Computed values

| Crystal | Symmetry | Functional | Remark | Result |
|---|---|---|---|---|
| orthorhombic Ga8Ca3 | Immm | DFT (PBEsol) | - | cell volume V (22 atoms) 457.1 Å³; volume per atom 20.78 Å³ |
| hexagonal Kr | P6_3/mmc | r2SCAN+D3(BJ) | doubtful: two programs disagree under rev-vdW-DF2 | cell volume (2 atoms) 89.45 Å³ |
| orthorhombic MoRe2Ti5 | Pmm2 | HSE06 hybrid DFT | - | cell volume (8 atoms) 127.3 Å³ |
| tetragonal HfGe2SiO8 | I-4m2 | r2SCAN meta-GGA | - | cell volume V 253.1 Å³; number of atoms in the cell 24 |
| CdZn4Te5 | R3m | r2SCAN meta-GGA | - | unit cell volume (hexagonal axes, 30 atoms) 895.2 Å³ |
| tetragonal GaCu2PSe4 | I-42m | DFT (PBEsol) | - | cell volume 351.5 Å³; number of formula units Z 2 |
| Pb3Mg2Se2Te3 | Imm2 | DFT (PBEsol) | - | unit cell volume 570.6 Å³; number of atoms in the cell 20 |
| tetragonal MoWTa2 | P4/mmm | r2SCAN meta-GGA | - | volume of the conventional unit cell 66.81 Å³; number of formula units Z 1 |
| cubic ordered W0.0625Mo0.9375 | Pm-3m | r2SCAN+SOC | - | unit cell volume (16 atoms) 250.4 Å³ |
| trigonal Sn4CuAuNi2 | P-3m1 | DFT (PBEsol) | - | unit-cell volume 146.5 Å³; number of formula units Z 1; volume per atom 18.31 Å³ |
| cubic ordered In0.75Ga0.25Bi | P-43m | PET-MAD-S 1.6 (machine-learned potential) | - | cell volume V (8 atoms) 294.5 Å³ |
| tetragonal AlIn3 | I4/mmm | DFT (PBE) | - | volume of the conventional unit cell 199.6 Å³; number of formula units Z 2 |
| rhombohedral PbTiB2O6 | R-3 | HSE06 hybrid DFT | - | conventional cell volume (hexagonal axes) 343.5 Å³; number of atoms in the cell 30; volume per atom 11.45 Å³ |
| tetragonal CuNaSe | P4/nmm | RPBE | - | cell volume V (Z = 2) 124.1 Å³; volume per atom 20.68 Å³ |
| orthorhombic CoMnV6 | Cmmm | HSE06 hybrid DFT | - | conventional cell volume 577.4 Å³; number of formula units Z 6 |
| HfNbTi2O8 | Cm | DFT (PBE) | - | unit cell volume (Z = 2) 320.2 Å³ |
| monoclinic AuSrSi2 | P2_1/m | r2SCAN meta-GGA | - | unit cell volume 168.2 Å³; number of atoms in the cell 8 |
| cubic SnInZn | F-43m | DFT (PBEsol) | - | conventional cell volume (Z = 4) 284.0 Å³ |
| w-AlN | - | OFR2 | - | volume of the unit cell (Z = 2) 41.88 Å³ |
| InGaAl4N6 | Cm | PET-MAD-S 1.6 (machine-learned potential) | - | unit-cell volume 272.5 Å³; number of formula units Z 2 |
| orthorhombic PbSnGa2Sr3 | Imm2 | r2SCAN+SOC | - | conventional cell volume 438.4 Å³; number of formula units Z 2 |
| monoclinic Sn4STe3 | Pm | optB88-vdW | - | conventional cell volume 266.1 Å³; number of formula units Z 1 |
| CoPtSi2 | P4mm | PET-OMat-S (machine-learned potential) | - | volume of the conventional unit cell (Z = 1) 52.29 Å³ |
| K2ClI | R-3m | MACE-MPA-0 (machine-learned potential) | - | volume of the unit cell (hexagonal axes) 466.1 Å³; number of atoms in the cell 12; volume per atom 38.85 Å³ |
| B2 PtTi | Pm-3m | r2SCAN meta-GGA | - | volume of the unit cell 31.64 Å³; number of atoms in the cell 2 |
| HfTi2Ag2NiAl3 | Amm2 | r2SCAN meta-GGA | - | unit-cell volume 292.3 Å³; number of atoms in the cell 18; volume per atom 16.24 Å³ |
| orthorhombic Y4PSb3 | Cmmm | PET-OMat-S (machine-learned potential) | - | unit cell volume 448.1 Å³; number of formula units Z 2 |
| Ba8SnGe2 | C2/m | r2SCAN meta-GGA | - | unit-cell volume (Z = 2) 972.8 Å³ |
| monoclinic Co2O3H3Br | C2/m | r2SCAN+U | - | volume of the conventional unit cell (Z = 4) 413.6 Å³ |
| tetragonal ordered Mg0.5Zn0.5S | P4/mmm | DFT (PBE) | - | volume of the unit cell (4 atoms) 69.10 Å³ |
| VNi6Sn | P4/mmm | BEEF-vdW | - | volume of the unit cell 98.26 Å³; number of atoms in the cell 8; volume per atom 12.28 Å³ |
| monoclinic ordered Sn0.5Ge0.5O2 | P2_1/c | MACE-MPA-0+D3(BJ) (machine-learned potential) | - | conventional cell volume 120.2 Å³; number of atoms in the cell 12 |